According to r²SCAN, CsCu3Zn2Ti2O10Cl [P-3m1] has a convex hull distance ΔE_hull of 52 meV atom⁻¹, an atomization energy per atom of 4.70 eV per atom, a N(E_F) of 0.14 per eV per atom, a bare Sommerfeld coefficient of 6.3 mJ/(mol K²) and a crystal density of 4.19 g/cm^3.
At the r²SCAN level, monoclinic Sc6C2PSe3 [C2/m] shows a convex hull distance ΔE_hull of 16 meV atom⁻¹, an atomization energy per atom of 5.73 eV per atom, a N(E_F) of 0.20 per eV per atom, a bare Sommerfeld coefficient of 5.8 mJ/(mol K²) and a crystal density of 4.46 g/cm^3.
According to r²SCAN, rhombohedral Mg3HfNi8 [R3m] has a convex hull distance ΔE_hull of 4 meV atom⁻¹, an atomization energy per atom of 4.33 eV per atom, a N(E_F) of 0.76 per eV per atom, a bare Sommerfeld coefficient of 21.6 mJ/(mol K²), a crystal density of 7.73 g/cm^3 and a SOC-corrected formation energy of -0.271 eV per atom.
According to r²SCAN, tetragonal CaHfIr2 [P4/mmm] has a convex hull distance ΔE_hull of 0.0 meV atom⁻¹, an atomization energy per atom of 6.45 eV per atom, a N(E_F) of 0.29 per eV per atom, a bare Sommerfeld coefficient of 2.76 mJ/(mol K²), a crystal density of 13.5 g/cm^3 and a SOC-corrected formation energy of -0.759 eV per atom.
According to r²SCAN, orthorhombic Hf4MnN2 [Cmcm] has a convex hull distance ΔE_hull of 62 meV atom⁻¹, an atomization energy per atom of 6.60 eV per atom, a N(E_F) of 0.39 per eV per atom, a bare Sommerfeld coefficient of 6.37 mJ/(mol K²), a crystal density of 12.84 g/cm^3 and a SOC-corrected formation energy of -1.138 eV per atom.
According to r²SCAN, tetragonal ZrPdPt2 [P4/mmm] has a convex hull distance ΔE_hull of 0.0 meV atom⁻¹, an atomization energy per atom of 6.32 eV per atom, a N(E_F) of 0.13 per eV per atom, a bare Sommerfeld coefficient of 1.24 mJ/(mol K²), a crystal density of 15.1 g/cm^3 and a SOC-corrected formation energy of -1.014 eV per atom.
At the r²SCAN level, tetragonal Ho5Co2Bi [I4/mcm] shows a convex hull distance ΔE_hull of 51 meV atom⁻¹, a N(E_F) of 0.59 per eV per atom, a bare Sommerfeld coefficient of 11.04 mJ/(mol K²), a crystal density of 9.85 g/cm^3, a M_tot (excl. 4f) of 0.00 μB per formula unit and a SOC-corrected formation energy of -0.341 eV per atom.
At the r²SCAN level, tetragonal Y4RuIr3 [P4/mmm] shows a convex hull distance ΔE_hull of 33 meV atom⁻¹, an atomization energy per atom of 6.25 eV per atom, a N(E_F) of 0.36 per eV per atom, a bare Sommerfeld coefficient of 6.72 mJ/(mol K²), a crystal density of 10.83 g/cm^3 and a SOC-corrected formation energy of -0.714 eV per atom.
At the r²SCAN level, triclinic Au6GaGe [P-1] shows a convex hull distance ΔE_hull of 95 meV atom⁻¹, an atomization energy per atom of 3.37 eV per atom, a N(E_F) of 0.32 per eV per atom, a bare Sommerfeld coefficient of 6.08 mJ/(mol K²), a crystal density of 14.83 g/cm^3 and a SOC-corrected formation energy of 0.037 eV per atom.
According to r²SCAN, tetragonal YbCuSb2 [P4/nmm] has a convex hull distance ΔE_hull of 0.0 meV atom⁻¹, an atomization energy per atom of 3.37 eV per atom, a N(E_F) of 0.60 per eV per atom, a bare Sommerfeld coefficient of 5.64 mJ/(mol K²), a crystal density of 8.75 g/cm^3 and a SOC-corrected formation energy of -0.625 eV per atom.
According to r²SCAN, monoclinic La3RhIn [C2/m] has a convex hull distance ΔE_hull of 74 meV atom⁻¹, an atomization energy per atom of 4.49 eV per atom, a N(E_F) of 0.87 per eV per atom, a bare Sommerfeld coefficient of 10.30 mJ/(mol K²) and a crystal density of 6.73 g/cm^3.
According to r²SCAN, tetragonal MgZrPd2Bi2 [I-42d] has a convex hull distance ΔE_hull of 0.0 meV atom⁻¹, an atomization energy per atom of 3.97 eV per atom, a N(E_F) of 0.01 per eV per atom, a bare Sommerfeld coefficient of 0.12 mJ/(mol K²), a crystal density of 9.13 g/cm^3 and a SOC-corrected formation energy of -0.568 eV per atom.